Computed values

Co2GeP in P21/c / r²SCAN / Co 3d partial density of states at the Fermi level per eV per Co atom: 0.24 / Ge 4s partial density of states at the Fermi level per eV per Ge atom: 0.016 / Ge 4p partial density of states at the Fermi level per eV per Ge atom: 0.062 / P 3p partial density of states at the Fermi level per eV per P atom: 0.087
Ir2Ru2Ni in C2/c / r²SCAN / Ni 3d partial density of states at the Fermi level per eV per Ni atom: 1.26 / Ru 4d partial density of states at the Fermi level per eV per Ru atom: 1.00 / Ir 5d partial density of states at the Fermi level per eV per Ir atom: 0.85
CuNi4La in Cmmm / r²SCAN / La 5d partial density of states at the Fermi level per eV per La atom: 0.30 / La 4f partial density of states at the Fermi level per eV per La atom: 0.041 / Ni 3d partial density of states at the Fermi level per eV per Ni atom: 0.81 / Cu 3d partial density of states at the Fermi level per eV per Cu atom: 0.18
Zr4CBi2N in P-3m1 / r²SCAN / Zr 4d partial density of states at the Fermi level per eV per Zr atom: 0.63 / C 2p partial density of states at the Fermi level per eV per C atom: 0.086 / Bi 6s partial density of states at the Fermi level per eV per Bi atom: 0.016 / Bi 6p partial density of states at the Fermi level per eV per Bi atom: 0.43 / N 2p partial density of states at the Fermi level per eV per N atom: 0.065
In5Ni2Y in Immm / r²SCAN / Y 4d partial density of states at the Fermi level per eV per Y atom: 0.54 / Ni 3d partial density of states at the Fermi level per eV per Ni atom: 0.39 / In 5s partial density of states at the Fermi level per eV per In atom: 0.053 / In 5p partial density of states at the Fermi level per eV per In atom: 0.21
YMg9Zn3 in C2/m / r²SCAN / Y 4d partial density of states at the Fermi level per eV per Y atom: 0.99 / Zn 3d partial density of states at the Fermi level per eV per Zn atom: 0.004
Ru5NbZr4 in P4/mmm / r²SCAN / Zr 4d partial density of states at the Fermi level per eV per Zr atom: 0.23 / Nb 4d partial density of states at the Fermi level per eV per Nb atom: 0.80 / Ru 4d partial density of states at the Fermi level per eV per Ru atom: 0.40
Sn4Al2Ca3 in C2/m / r²SCAN / Ca 3d partial density of states at the Fermi level per eV per Ca atom: 0.10 / Al 3p partial density of states at the Fermi level per eV per Al atom: 0.060 / Sn 5s partial density of states at the Fermi level per eV per Sn atom: 0.020 / Sn 5p partial density of states at the Fermi level per eV per Sn atom: 0.11
Zn2Pt2LaSr in P-3m1 / r²SCAN / Sr 4d partial density of states at the Fermi level per eV per Sr atom: 0.70 / La 5d partial density of states at the Fermi level per eV per La atom: 1.32 / La 4f partial density of states at the Fermi level per eV per La atom: 0.096 / Pt 5d partial density of states at the Fermi level per eV per Pt atom: 0.19 / Zn 3d partial density of states at the Fermi level per eV per Zn atom: 0.009
Al4Pt3MgCa2 in P-4m2 / r²SCAN / Ca 3d partial density of states at the Fermi level per eV per Ca atom: 0.45 / Pt 5d partial density of states at the Fermi level per eV per Pt atom: 0.25 / Al 3p partial density of states at the Fermi level per eV per Al atom: 0.61